DFT results

| Compound | Space group | System | Method | Result |
|---|---|---|---|---|
| Y₂PtAg | Pmc2₁ | - | r²SCAN | bulk modulus 90 GPa |
| SnSb₂Te₄(0001)/SrTiO₃(110) stack | - | - | r2SCAN+rVV10 with HSE06 band edges | valence band offset (SnSb₂Te₄ relative to SrTiO₃) 2.17 eV; conduction band offset (SnSb₂Te₄ relative to SrTiO₃) -0.946 eV |
| skutterudite CeRu₄P₁₂ | - | - | optB88-vdW | spin moment per Ce atom 0.00 μB |
| B-tantalum(V) oxide | - | Mn atom occupying a Ta lattice site | HSE | (2-/3-) level relative to the valence band maximum 3.09 eV; (2-/3-) level's depth below the conduction band minimum 1.61 eV |